DFT results

Q: What does r2SCAN+rVV10 give for B3N [Cmmm, No. 65]?
A: The formation energy from the elements is 0.53 eV/atom.

Q: What does DFT-r2SCAN give for AcAg4Mg2 [I4/mmm, No. 139]?
A: The formation energy from the elements is -0.27 eV/atom.

Q: What does r2SCAN+rVV10 give for Cl3GeH4N [Pna2_1, No. 33]?
A: The formation energy from the elements is -0.80 eV/atom.

Q: What does DFT-PBEsol give for C4CaCo4Sr [I422, No. 97]?
A: The formation energy from the elements is 0.18 eV/atom.

Q: What does DFT-r2SCAN give for BaPdF4 [Fddd]?
A: The formation energy from the elements is -2.75 eV/atom.

Q: What does DFT-r2SCAN give for Mg2O5Sc2 [C2/m, No. 12]?
A: The formation energy from the elements is -3.39 eV/atom.

Task: estimate the DFT-PBEsol result for Ag3CuHg2S4Se4Sn2 [P1, No. 1].
Answer: formation energy from the elements -0.23 eV/atom

Task: estimate the DFT-r2SCAN result for Ba2GeRh2 [C2/c, No. 15].
Answer: formation energy from the elements -0.50 eV/atom

Q: What does DFT (LDA) give for Ba2SrMgS4 [P2/m]?
A: The formation energy from the elements is -2.13 eV/atom.

Q: What does DFT-r2SCAN give for Al2HoNi [Cmcm, No. 63]?
A: The formation energy from the elements is -0.69 eV/atom.

Task: estimate the DFT-HSE06 result for Ag2BaSb2 [I4/mmm, No. 139] (remark: doubtful: it includes the strain energy of another functional's geometry).
Answer: formation energy from the elements -0.57 eV/atom

Task: estimate the DFT-r2SCAN result for Ag2Ca2La2S3Se3 [Pmn2_1, No. 31].
Answer: formation energy from the elements -1.82 eV/atom